Calculated properties

CsSnSbF6 (P3)
functional: r²SCAN
splitting of the top two valence bands: 1.06 eV

CsSmP4O12 (P21/c)
functional: r²SCAN
splitting of the top two valence bands: 0.00 eV

KAuH2F8 (C2/m)
functional: r²SCAN
splitting of the top two valence bands: 0.17 eV

sodium strontium cerium oxide Na2Sr3CeO6 (C2/m)
functional: r²SCAN
splitting of the top two valence bands: 0.01 eV